Within Boltzmann equation in r2SCAN+rVV10, with Mg's mass set to 112.4, MgSb2 [I4_122, No. 98] (temperature: 300, mass of: Mg, mass: 112.4) is found to have a mean lattice thermal conductivity at 300 K by the Boltzmann equation in r2SCAN, with one element's mass changed of 2.11 W/(m K), a lattice thermal conductivity in its best direction at 300 K by the Boltzmann equation in r2SCAN, with one element's mass changed of 2.74 W/(m K), a lattice thermal conductivity in its worst direction at 300 K by the Boltzmann equation in r2SCAN, with one element's mass changed of 1.79 W/(m K), a ratio of the best direction's lattice thermal conductivity to the worst's at 300 K by the Boltzmann equation in r2SCAN, with one element's mass changed of 1.53, a mean lattice thermal conductivity with one isotope of each element at 300 K by the Boltzmann equation in r2SCAN, with one element's mass changed of 2.13 W/(m K) and a mean width of the phonons, as a share of their frequency, at 300 K by the Boltzmann equation in r2SCAN, with one element's mass changed of 1.63 %.
CaY2Sc [R3m, No. 160] was studied in DFT (r2SCAN), where its field gradient Vzz (Ca) equals -3.38 ×10²¹ V/m², its field gradient's asymmetry (Ca) equals 0.00, its quadrupole coupling size (Ca) equals 3.34 MHz, its highest NQR line (Ca) equals 0.715 MHz, its field gradient Vzz (Sc) equals 0.52 ×10²¹ V/m² and its field gradient's asymmetry (Sc) equals 0.00.
Na2ZnGe [P63/mmc] was studied in DFT (r2SCAN), where its energy of formation equals -0.20 eV per atom.
Within r2SCAN+rVV10, the YN(100) [Fm-3m]/Ba3MgNb2O9(11-20) [P-3m1] interface is found to have a work of separation of 0.89 J/m², a shortest distance across of 2.29 Å and an interface dipole of 0.03 eV.
Within DFT (r2SCAN), Y5Sc4 [I4/mmm] (remark: metallic, and in good metals electrons carry most of the heat) is found to have a bulk over shear modulus of 1.77, a longitudinal sound speed of 4.42 km/s, a transverse sound speed of 2.51 km/s, a mean sound speed of 2.79 km/s, a Debye temperature of 268 K and a minimum lattice thermal conductivity of 0.55 W/(m K).
WNi3Pd2 [Cmmm, No. 65] was studied in DFT (r2SCAN), where its states at the Fermi level equals 0.55 per eV per atom.
Nd on Pd's site in PdSeO3 [C2/m] was studied in DD-RSH-CAM (remark: further charges may be stable; 4f levels left out), where its transition level above valence band (+1/0) equals 2.27 eV and its transition level below conduction band (+1/0) equals 1.46 eV.
The (110) surface of TiMnPtAl [F-43m, No. 216] (6.3 Å thick) was studied in DFT (LDA) (remark: doubtful: it includes the strain energy of another functional's geometry), where its surface energy equals 2.72 J/m².
Within DFT (r2SCAN), NbO2 [C2/m] is found to have a sunlight absorbed by an opaque piece of 72 %, a daylight through a 10 nm film of 51 %, a width of hyperbolic range of 0.06 eV and a mean interband ε2 from 800 to 2500 nm of 7.1.
Within DFT (r2SCAN), Ti2CoNi [P4/mmm] is found to have a resistivity times mean free path along worst axis of 27.5 ×10⁻¹⁶ Ω m².
the In(101) [I4/mmm]/Zr3Al3C5(0001) [P6_3/mmc] interface was studied in r2SCAN+rVV10, where its work of separation equals 1.83 J/m², its shortest distance across equals 2.77 Å and its contact potential equals 1.18 eV.
BaSb [P-62m] was studied in HSE06+SOC, where its undoped Seebeck coefficient with scattering by density of states (300 K) equals -493 μV/K, its undoped Seebeck coefficient with scattering by density of states (600 K) equals -271 μV/K and its undoped Seebeck coefficient with scattering by density of states (900 K) equals -207 μV/K.
RbTlS2 [P-6m2, No. 187] was studied in DFT (r2SCAN), where its theoretical smallest direct gap equals 1.971 eV.
Sc4Sb2N [I4/mmm, No. 139] was studied in DFT (r2SCAN), where its unscreened plasma energy of free electrons equals 3.09 eV, its least unscreened plasma energy over polarisations equals 2.54 eV, its lowest plasmon equals 15.51 eV, its sunlight absorbed by an opaque piece equals 54 %, its daylight through a 10 nm film equals 50 % and its width of hyperbolic range equals 0.00 eV.
Within r2SCAN+rVV10, RbInZrBr6 [P-31c, No. 163] is found to have a mean Bader charge (Rb) of 0.86 e, a mean Bader charge (In) of 0.79 e, a mean Bader charge (Zr) of 2.27 e and a mean Bader charge (Br) of -0.65 e.
ScRuPtSn [I-4m2, No. 119] was studied in DFT (r2SCAN) (remark: metallic, and in good metals electrons carry most of the heat), where its electronic thermal conductivity by Wiedemann Franz at 300 K equals 62 W/(m K), its bulk over shear modulus equals 2.08, its longitudinal sound speed equals 5.04 km/s, its transverse sound speed equals 2.73 km/s, its mean sound speed equals 3.05 km/s, its Debye temperature equals 355 K and its minimum lattice thermal conductivity equals 0.89 W/(m K).
Within DFT (r2SCAN), Zr2Ni3 [Cmce, No. 64] is found to have a theoretical band gap of 0.00 eV.
Within DFT (r2SCAN), RuIrF6 [R-3, No. 148] (temperature: 600 K) is found to have a lattice thermal conductivity (a) of 7.2 W/(m K), a lattice thermal conductivity (b) of 7.2 W/(m K) and a lattice thermal conductivity (c) of 10 W/(m K).
Within DFT (r2SCAN), DyIrF7 [P2_1, No. 4] (remark: 4f levels left out) is found to have an energy above hull of 0.0 meV/atom, a density of 6.31 g/cm³, a net moment without 4f moments of 1 μB per formula unit and a formation energy with spin-orbit coupling of -2.946 eV/atom.
CaGa4O7 [Pmn2_1, No. 31] was studied in DFT (r2SCAN), where its highest polar longitudinal frequency equals 803 cm-1.
Within DFT (r2SCAN), V5Al3 [I4/mmm, No. 139] is found to have an interband ε2 (0.5 eV) of 67, an interband ε2 (0.75 eV) of 49, an interband ε2 (1 eV) of 36, an interband ε2 (1.25 eV) of 32, an interband ε2 (1.5 eV) of 28 and an interband ε2 (2 eV) of 23.
The (001) surface of Ni4GeSi3 [P2_1/m, No. 11] (outermost layer Si, subsurface Ni, Ni, Si and Si and, on the other side, outermost layer Ge, subsurface Ni) was studied in DFT (r2SCAN), where its mean surface energy equals 1.65 J/m² and its mean tensile surface stress averaged over directions equals 0.8 N/m.
The (010) surface of ZrVO4 [P2/c, No. 13] (outermost layer 2 O, subsurface Zr) was studied in r2SCAN+U, where its filled surface states above valence top equals 0.22 eV and its tensile surface stress averaged over directions equals 1.5 N/m.
Within r2SCAN+rVV10, Rb3HI2 [P-3m1] is found to have an energy above hull of 38 meV/atom, a cohesive energy of 2.48 eV/atom, a density of 3.44 g/cm³ and a formation energy with spin-orbit coupling of -1.186 eV/atom.